Computed values

* monoclinic MgCdCu₄Si₂Se₈ (Pm): MACE-MPA-0 (machine-learned potential) cell volume V 366.7 Å³, number of formula units Z 1, volume per atom 22.92 Å³
* Ba2ZnBi2 (Ibam): PBE cell volume V 771.0 Å³, number of formula units Z 4